Calculated properties

Calculations on Sr2Au3 (R-3m) with r2SCAN+rVV10 yield a density of 8.77 g/cm³, an energy relative to competing phases of 85 meV atom⁻¹, a cohesive energy (E_coh) of 3.75 eV atom⁻¹ and an electronic density of states at the Fermi level N(EF) of 0.41 per eV per atom.
With r2SCAN+rVV10, we obtain for Ba5Sb3F (I4/mcm) a dNN(Ba–F) of 2.62 angstrom and a dNN(Ba–Sb) of 3.40 angstrom.
Calculations on Ir5Ga2Si (Pbam) with r²SCAN yield a Ga-site Vzz of 6.24 ×10²¹ V/m², a Ga-site field-gradient asymmetry parameter of 0.02, a Ga NQCC (absolute value) of 25.8 MHz, a maximum gallium nuclear quadrupole resonance (NQR) frequency of 12.9 MHz, a Si-site Vzz of 2.88 ×10²¹ V/m² and a Si-site field-gradient asymmetry parameter of 0.52.
With r2SCAN+U shifted to the HSE06 gap, we obtain for Rb4InU3O12 (I4/mmm) a n(0) of 2.04, an electronic part of the relative permittivity (εel) of 4.16, a refractive index at a wavelength of 589 nm of 2.10, an Abbe coefficient of 24, a threshold energy for direct absorption of 1 per micrometer of 4.26 eV and a calculated absorption onset relative to the band gap of 1.45 eV.
Calculations on Tl2CeBr6 (R-3) with r2SCAN+rVV10 yield a dNN(Ce–Br) of 2.78 angstrom and a dNN(Tl–Br) of 3.31 angstrom.
Calculations on ThCr2Si2-type PuCo2Si2 with r²SCAN yield a real dielectric function ε1(633 nm) of 0.11 and an imaginary relative permittivity (2nk) at 633 nm of 21.
Calculations on BaAsF (Cmcm) with r2SCAN+rVV10 yield an elastic stiffness C11 of 84.4 GPa, an elastic stiffness C12 of 44.9 GPa, an elastic stiffness C13 of 28.8 GPa, an elastic stiffness C22 of 64.9 GPa, an elastic stiffness C23 of 26.8 GPa and an elastic stiffness C33 of 100 GPa.
Calculations on SrFe2F6 (C2/m) with r2SCAN+U yield a net spin moment of 0.89 μB/atom.
With r²SCAN, we obtain for Ca2BiIrO6 (P21/c) a Bi NQCC (absolute value) of 86.8 MHz and a maximum bismuth nuclear quadrupole resonance (NQR) frequency of 14.0 MHz.
With PBEsol, we obtain for MgBeSn2P4 (I-4) a calculated band gap of 1.05 eV.
With r2SCAN+rVV10, we obtain for C8H4FNO2 (P21/c) an n-type DOS effective mass of 13 mₑ, a CB effective density of states at room temperature of 1.2e+21 cm⁻³, an energy difference between the first and second conduction bands of 0.00 eV, a valence-band hole effective mass of 17 mₑ, a hole DOS effective mass of 13 mₑ and an effective density of states for holes at room temperature of 1.2e+21 cm⁻³.
Calculations on W4TiC5 (Amm2) with WC yield a DOS within ~0.2 eV of EF of 0.551 states/eV per atom.
Calculations on Ba2Ru3B5 (C2) with r²SCAN yield a Ba 5d contribution to N(EF) in states per eV per Ba atom of 0.29, a Ru 4d contribution to N(EF) in states per eV per Ru atom of 0.50 and a B 2p contribution to N(EF) in states per eV per B atom of 0.17.
Calculations on CdPb3S3Se (R3m) (on the lattice of MgPb3S3Se) with HSE06 yield a mean nearest-neighbour distance of 2.891 angstrom and a mean distance between the cadmium site and the 6 closest atoms of 2.773 angstrom.
With r²SCAN, we obtain for AgAuAl2O4 (P-6m2) a cell parameter a of 2.890 angstrom, a lattice parameter c of 12.24 angstrom, a density of 7.931 g/cm³, a mean nearest-neighbour distance of 1.967 angstrom, a minimum first-shell distance around Ag of 2.109 angstrom and a d_max from Ag to its first coordination shell of 2.109 angstrom.
Calculations on CrZn5 (P-62m) with r²SCAN yield an average volume per atom of 14.3 Å^3/atom.
With HSE06, we obtain for conduction electrons in scheelite-type SmAsO4 a peak relaxation-time-normalized power factor at room temperature with S at least 100 μV K⁻¹ in absolute value of 20 ×10¹⁰ W/(m K² s).
With r²SCAN, we obtain for rock-salt HgSe (Fm-3m) an interband contribution to ε2 at 3 eV of 26 and an interband contribution to ε2 at 5 eV of 5.0.
Calculations on θ-TaN (P-6m2) with r²SCAN (remark: metallic, and in good metals electrons carry most of the heat) yield a bulk-to-shear modulus ratio of 1.40, a speed of sound (longitudinal) of 6.85 km s⁻¹, a shear-wave speed cs of 4.14 km s⁻¹, an average elastic wave velocity vm of 4.58 km s⁻¹, a ΘD of 618 K and a κ_min of 1.7 W m-1 K-1.
With r²SCAN, we obtain for the (601) surface plane of V8MoCr2 (C2/m) a work function Φ of 4.51 eV.
Calculations on LaZnAsN (R3m) with PBEsol yield a calculated band gap of 0.00 eV.
Calculations on NaPd3B (P6/mmm) with r²SCAN yield a rigidity modulus of 24 GPa and a modulus of elasticity of 67 GPa.
Calculations on orthorhombic YF3 with Boltzmann equation in r2SCAN yield a Wigner coherence term as a fraction of the total lattice thermal conductivity at room temperature (r2SCAN, Boltzmann transport) of 12.00 %, a ratio of κL in the most conductive direction to that in the least conductive at room temperature (Boltzmann transport, r²SCAN) of 1.57, a smallest eigenvalue of the κL tensor at room temperature (r2SCAN-BTE) of 3.17 W m-1 K-1, a r2SCAN BTE mode-averaged phonon linewidth normalized by frequency at room temperature of 2.50 %, a lattice thermal conductivity (κxx + κyy + κzz)/3 at room temperature (r2SCAN, BTE) of 4.37 W m-1 K-1 and an isotropically averaged lattice contribution to the thermal conductivity for a crystallite size of 20 nm at room temperature (DFT, r2SCAN) of 2.7 W m-1 K-1.
Calculations on MgRh2P (Cmcm) with r²SCAN yield a Rh 4d contribution to N(EF) in states per eV per Rh atom of 0.46 and a P 3p contribution to N(EF) in states per eV per P atom of 0.27.